DFT results

Crystal & Space group & Theory & Result \\
\hline
orthorhombic CoO$_6$SnW & Pbcn, orthorhombic & r2SCAN+U+rVV10 & volume of the unit cell (36 atoms) 397.1 Å³ \\
trigonal Hg$_6$S$_4$SeTe & P3m1, trigonal & DFT (PBEsol) & volume of the unit cell 330.9 Å³; number of formula units Z 1 \\
C20F18N4 & P-1 & PET-MAD-S 1.6+D3(BJ) (machine-learned potential) & volume of the unit cell 502.2 Å³; number of atoms in the cell 42 \\
Li2CdSiS4 & I-4 & MACE-MPA-0 (machine-learned potential) & volume of the unit cell (16 atoms) 339.3 Å³ \\